First-principles data

Q: What does r²SCAN+rVV10 give for the (110) facet of SrCaPt in F-43m?
A: The workfunction is 2.76 eV.

Task: estimate the r²SCAN+rVV10 result for LaSeBr in Pca2_1.
Answer: lowest directional κ_L at 300 K (r2SCAN, phonon BTE) 0.89 W/mK, coherence fraction κ_C/(κ_P + κ_C) at 300 K in vdW-corrected r2SCAN 12 %, mean phonon Γ/ω (r2SCAN+vdW, 300 K) 2.5 %, κ_L anisotropy (max/min) at 300 K from the r²SCAN phonon BTE 1.76, phonon mean-free-path at a normalised accumulated thermal conductivity of 0.5 at 300 K (Peierls–Boltzmann equation, r²SCAN) 9.7 nm and isotropic average of the lattice thermal conductivity tensor at 300 K without isotopic disorder (phonon Boltzmann equation, r2SCAN meta-GGA) 1.28 W/mK